Within DFT-r2SCAN, Pt2In3 (P3m1) is found to have a M_tot per f.u. of 0.00 μB.
RuCo (C2/m) was studied in SCAN (remark: another spin order may be lower), where its magnetic moment equals 1.72 μB/formula unit.
Fe₄CuPd₂Ni (P4/mmm, #123) was studied in DFT-r2SCAN (remark: another spin order may be lower), where its net moment equals 13.12 μB/formula unit.
Rb2AlNbO5 (P-6m2) was studied in DFT-r2SCAN, where its net magnetic moment equals 0.00 μB per formula unit.
Al₃VO₇ (C2, #5) was studied in DFT-r2SCAN, where its total spin moment equals 0.00 μB/formula unit.
AgScS₂ (P4̄2₁m, #113) was studied in r2SCAN+rVV10, where its net moment per formula unit equals 0.00 μB.
Re₃Fe₃Ni₂ (Amm2, #38) was studied in DFT-PBEsol (remark: another spin order may be lower), where its total magnetic moment equals 3.48 μB/formula unit.
V₂FeGe (P2₁/m, #11) was studied in DFT-r2SCAN, where its magnetic moment equals 2.22 μB per formula unit.
Within DFT-r2SCAN, Mn₄Ir₇Si₆ (Im3̄m, #229) is found to have a magnetic moment per formula unit of 0.00 μB.
Within DFT-r2SCAN, SmRu₂Si₂ (P2₁/m, #11) (remark: 4f moments left out) is found to have a total magnetic moment of 0.00 μB per formula unit.
Within DFT-r2SCAN, Zr3Ru4Al12 (P63/mmc) is found to have a total spin moment per formula unit of 0.00 μB.
Zr₄InN (P2/m, #10) was studied in DFT-r2SCAN, where its total magnetic moment equals 0.00 μB per formula unit.
Within DFT-r2SCAN, CsRb₂NpF₈ (I4̄m2, #119) is found to have a total magnetic moment per formula unit of 2.00 μB.
Within vdW-DF3-opt2, NbSeSCl2 (P-1) is found to have a magnetic moment of 0.00 μB/formula unit.
Pt₂Co₃Ni₂Al₇ (P2/m, #10) was studied in vdW-DF2 (remark: another spin order may be lower), where its total magnetic moment equals 2.35 μB/formula unit.
Within DFT-r2SCAN, Nd2MnGa6 (Fm-3m) (remark: 4f moments left out) is found to have a magnetic moment of 2.74 μB/formula unit.
Within DFT-PBEsol, AuCoIn (P6₃/mmc, #194) (remark: another spin order may be lower) is found to have a net moment per formula unit of 0.70 μB.
Ag₃Mn₃VTe₈ (R3̄m, #166) was studied in DFT (LDA) (remark: another spin order may be lower), where its total magnetic moment equals 12.16 μB per formula unit.
Ca₆Ge₂O (P2₁/c, #14) was studied in DFT-r2SCAN, where its total magnetic moment equals 0.00 μB per formula unit.
Within DFT-r2SCAN, NbGa3B2 (C2) is found to have a total spin moment per formula unit of 0.00 μB.
calcium hexafluorosilicate (R3̄, #148) was studied in DFT-r2SCAN, where its total magnetic moment equals 0.00 μB/formula unit.
Within DFT-r2SCAN, YbFe₂Si₂ (I4/mmm, #139) is found to have a total magnetic moment per formula unit of 4.34 μB.
Within DFT-r2SCAN, SrCa₂Sc₄O₉ (R32, #155) is found to have a total magnetic moment per formula unit of 0.00 μB.
Within r2SCAN+U, MgFe₂O₅ (Cmcm, #63) is found to have a magnetic moment of 0.00 μB/formula unit.